Computed values

formula; symmetry; theory; share of polar phonons in the pure crystal's scattering of holes at 300 K [%]; ratio of the best axis's peak power factor with holes at 300 K by AMSET to the worst axis's at that doping; peak power factor with holes at 300 K by AMSET along the best axis [μW/(cm K²)]; conductivity with 10¹⁹ holes per cm³ at 300 K by AMSET [S/cm]; mobility with 10¹⁹ holes per cm³ at 300 K by AMSET [cm²/(V s)]
half-Heusler TiCoSb; F-43m; AMSET without the carriers' screening of phonons (r²SCAN's bands fitted to HSE06's, with spin-orbit coupling); 74; 1.0; 32.7; 51; 32